Computed values

[DFT (PBEsol)] rhombohedral GeSi3 [R-3]: unit cell volume (hexagonal axes) = 446.1 Å³, number of formula units Z = 6
[vdW-DF2] rhombohedral BiAlO3 [R3c]: cell volume (hexagonal axes, 30 atoms) = 364.9 Å³
[r2SCAN meta-GGA] tetragonal Sn4CuNaTe5 [I-4]: unit cell volume (Z = 2) = 671.0 Å³
[DFT (PBE)] tetragonal NbHfC2 [P4/mmm]: cell volume V (4 atoms) = 47.41 Å³
[HSE06+D3] monoclinic HfSe2IBr [C2]: unit cell volume (Z = 4) = 564.2 Å³
[DFT-LDA] hexagonal KAs4O6I [P6/mmm]: conventional cell volume (12 atoms) = 208.1 Å³
[SCAN] tetragonal Sn2YMg [P4/mmm]: volume of the unit cell (Z = 1) = 97.67 Å³, volume per atom = 24.42 Å³
[r2SCAN meta-GGA] rhombohedral ZnRh3Ca2 [R-3m]: unit cell volume (hexagonal axes, Z = 3) = 317.3 Å³, volume per atom = 17.63 Å³
[r2SCAN meta-GGA] hexagonal GaHfMg [P63/mmc]: cell volume V (Z = 2) = 111.1 Å³, volume per atom = 18.52 Å³
[DFT (PBEsol)] monoclinic yttrium(III) oxide: cell volume = 404.3 Å³, number of atoms in the cell = 30
[SevenNet-0 (machine-learned potential)] Sr2ZrTiO6 [P4mm]: unit cell volume = 137.8 Å³, number of formula units Z = 1
[DFT (PBEsol)] β-Sn [I41/amd]: unit cell volume (4 atoms) = 107.5 Å³
[PET-OMat-S (machine-learned potential)] Ir6NiGa5 [Immm]: cell volume V = 335.9 Å³, number of atoms in the cell = 24
[DFT (PBEsol)] orthorhombic PNbO4 [Cmmm]: unit-cell volume = 112.8 Å³, number of atoms in the cell = 12
[PET-MAD-S 1.6 (machine-learned potential)] cubic beryllium telluride (BeTe) [F-43m]: unit cell volume = 181.2 Å³, number of formula units Z = 4
[DFT-LDA] tetragonal WKCsF6 [I-4m2]: unit cell volume = 303.5 Å³, number of atoms in the cell = 18, volume per atom = 16.86 Å³